First-principles data

compound & space group & method & result \\
\hline
ScMnPb intermetallic & #129 & LDA & element-resolved orbital moment for the most magnetic element 0.041 Bohr magnetons; ν_VRH 0.337; longitudinal sound speed in the polycrystalline material 3.998 km/s; transverse wave speed c_T in a polycrystalline solid 1.982 km/s; Debye temperature derived from elastic moduli 248.6 K \\
Mg5O2Te3 & #119 & HSE06 & wavenumber of the lowest-lying optical phonon at the Brillouin zone centre (negative if imaginary) 20.01 cm^-1 \\
Zr3Pt5 intermetallic & #123 & r2SCAN & Im ε_inter at ħω = 3 eV 17; Im ε_inter at ħω = 5 eV 15 \\
Rh3PtSn2 & Pmc21 & r2SCAN & 400–700 nm absorption cross section per volume of a sphere in water in the small-particle limit 17 μm²/μm³; 700–1350 nm absorption cross section per volume of a sphere in water in the small-particle limit 4.1 μm²/μm³ \\
ScPd2ZnAl2 intermetallic & #164 & r2SCAN & N(E_F) 0.42 per eV per atom \\
Hf5Mn4Pd intermetallic & #123 & r2SCAN & average volume of hafnium atoms by Bader partitioning 15.4 Å³; average volume of manganese atoms by Bader partitioning 18.1 Å³; average volume of palladium atoms by Bader partitioning 21.0 Å³ \\
BiHfZrO6 & Cmm2 & HSE06 & calculated smallest direct gap 1.66 eV; bandgap calculated with spin–orbit coupling (SOC) 1.33 eV; calculated direct gap E_g,dir with spin-orbit coupling included 1.65 eV \\
RbMgAsS3 & #11 & r2SCAN+rVV10 & band center ε_3p − E_VBM of occupied S states -1.85 eV \\